First-principles data

DFT-r2SCAN run on intermetallic Ru5PdGa6 in Immm, orthorhombic finished: bulk resistivity times mean free path along the axis where the product is largest = 13.8 ×10⁻¹⁶ Ω m²
DFT-r2SCAN run on Sc3HfAl8 in R3m finished: bulk resistivity times mean free path along the axis where the product is largest = 27.2 ×10⁻¹⁶ Ω m²
DFT-r2SCAN run on uranium cobalt germanide UCo2Ge2 in C2/m, monoclinic finished: bulk resistivity times mean free path along the axis where the product is largest = 41.1 ×10⁻¹⁶ Ω m²
DFT-r2SCAN run on intermetallic Pd3Zn in I4/mmm, tetragonal finished: bulk resistivity times mean free path along the axis where the product is largest = 18.8 ×10⁻¹⁶ Ω m², spin polarization of the current = 4 %
DFT-r2SCAN run on intermetallic Sc5TiAg4 in P4/mmm, tetragonal finished: bulk resistivity times mean free path along the axis where the product is largest = 38.7 ×10⁻¹⁶ Ω m²
DFT-r2SCAN run on HfCu2 in P6/mmm finished: bulk resistivity times mean free path along the axis where the product is largest = 14.4 ×10⁻¹⁶ Ω m²
r²SCAN+rVV10 run on manganese chromium telluride MnCrTe4 in P2/m, monoclinic finished: bulk resistivity times mean free path along the axis where the product is largest = 61.9 ×10⁻¹⁶ Ω m²
DFT-r2SCAN run on intermetallic V2NiIr9 in P4/mmm, tetragonal finished: bulk resistivity times mean free path along the axis where the product is largest = 16.5 ×10⁻¹⁶ Ω m²
DFT-r2SCAN run on intermetallic Mn4Co3Pt in Pmmm, orthorhombic finished: bulk resistivity times mean free path along the axis where the product is largest = 10.5 ×10⁻¹⁶ Ω m², spin polarization of the current = 86 %
DFT-r2SCAN run on intermetallic Pd14GaSn in P4/mmm, tetragonal finished: bulk resistivity times mean free path along the axis where the product is largest = 10.1 ×10⁻¹⁶ Ω m²
DFT-r2SCAN run on Sr2Rh3AgSb4 in P-4m2 finished: bulk resistivity times mean free path along the axis where the product is largest = 30.5 ×10⁻¹⁶ Ω m²
DFT-r2SCAN run on intermetallic TaVCo in Amm2, orthorhombic finished: bulk resistivity times mean free path along the axis where the product is largest = 33.3 ×10⁻¹⁶ Ω m²
DFT-r2SCAN run on Ti2AgN in Cmcm finished: bulk resistivity times mean free path along the axis where the product is largest = 43.6 ×10⁻¹⁶ Ω m²
DFT-r2SCAN run on intermetallic ZrRhPtGa in I-4m2, tetragonal finished: bulk resistivity times mean free path along the axis where the product is largest = 70.0 ×10⁻¹⁶ Ω m²
DFT-r2SCAN run on BaPd2GaAl2 in Cmcm finished: bulk resistivity times mean free path along the axis where the product is largest = 26.5 ×10⁻¹⁶ Ω m²
DFT-r2SCAN run on La2PdPtGe4 in Amm2 finished: bulk resistivity times mean free path along the axis where the product is largest = 41.8 ×10⁻¹⁶ Ω m²